Computed values

- CsCl-type CsI: LDA bulk modulus 17 GPa [experiment: bulk modulus 12.4 GPa (298 K, adiabatic)]
- Bi2MgTe4 (space group No. 166), mobile electrons: r2SCAN with spin–orbit coupling (remark: The undoped crystal's own electrons and holes change the coefficient by 10 μV/K or more up to 10¹⁸ per cm³ at 300 K, up to 10¹⁹ at 600 K and up to 10¹⁹ at 900 K, and the second set's often at heavier doping and lower temperature too. Those values hang on the gap, and on giving electrons and holes the same relaxation time. r2SCAN usually makes a gap too narrow. HSE06 gives these bands a gap of 0.16 eV) highest power factor over relaxation time (with a coefficient of at least 100 microvolt per K, 300 K) 1.5 ×10¹⁰ W/(m K² s), highest power factor over relaxation time (with a coefficient of at least 100 microvolt per K, 600 K) 4.8 ×10¹⁰ W/(m K² s)
- Cs4PuO5 (space group No. 79): r2SCAN+rVV10 electron density of states mass 20 m_e, effective density of conduction states at 300 K 2.2e+21 per cm³, distance to the next conduction band of its spin 0.10 eV, hole density of states mass 22 m_e, effective density of valence states at 300 K 2.5e+21 per cm³, distance to the next valence band of its spin 0.78 eV
- MgMn6Si6 (space group No. 191): r2SCAN plasma frequency 2.61 eV, rms Fermi velocity 2.74 ×10⁵ m/s, resistivity times mean free path 21.6 ×10⁻¹⁶ Ω m², lowest plasma frequency 2.00 eV, highest plasma frequency 2.86 eV, resistivity times mean free path along best axis 17.9 ×10⁻¹⁶ Ω m²
- La5Mo4O16 (space group No. 1): r2SCAN+U and PBEsol+U (remark: signs depend on the cell's orientation) piezoelectric strain coefficient (d31) -1.0 pC/N, piezoelectric strain coefficient (d32) -0.7 pC/N, piezoelectric strain coefficient (d33) 2.0 pC/N, piezoelectric strain coefficient (d34) -1.7 pC/N, piezoelectric strain coefficient (d35) 0.6 pC/N, piezoelectric strain coefficient (d36) -0.2 pC/N
- MgAg5Zn4 (space group No. 123): r2SCAN reflectance (450 nm) 60 %, reflectance (550 nm) 60 %, reflectance (633 nm) 74 %, reflectance (650 nm) 81 %
- CaCoGe2O6 (space group C2/c): r2SCAN+U percent change of axes for 1 percent of volume (a) 0.27, percent change of axes for 1 percent of volume (b) 0.48, percent change of axes for 1 percent of volume (c) 0.34
- Mg3AuGa (space group No. 12): r2SCAN states at the Fermi level 0.33 per eV per atom
- Sr7Zr(BO3)6 (space group R-3), La on Sr's site, site 3a at 0 0 0, in the growth that favours it most: r2SCAN with HSE06 band edges (remark: further charges may be stable) formation energy with Fermi level at valence band top (charge +1) -3.50 eV, formation energy with Fermi level at valence band top (charge 0) 0.83 eV, formation energy with Fermi level at valence band top (charge -1) 6.74 eV
- Sc2O3, hydrogen hopping between interstitial positions, bixbyite, 1- charge state: r2SCAN (remark: this method missed its lab check) migration barrier (in all three dimensions) 1.54 eV
- amorphous As23Ge11Se66: r2SCAN+rVV10 (remark: a learned potential made the glass; this method failed its lab check; its conductivities tend to be low) Allen-Feldman thermal conductivity (100 K) 0.127 W/(m K), Allen-Feldman thermal conductivity (150 K) 0.135 W/(m K), Allen-Feldman thermal conductivity (200 K) 0.139 W/(m K), Allen-Feldman thermal conductivity (250 K) 0.141 W/(m K), Allen-Feldman thermal conductivity (400 K) 0.143 W/(m K), Allen-Feldman thermal conductivity (500 K) 0.143 W/(m K)
- GaIn4P2As3 (space group No. 44): r2SCAN lowest optical phonon at the zone centre (negative if imaginary) 46.38 cm⁻¹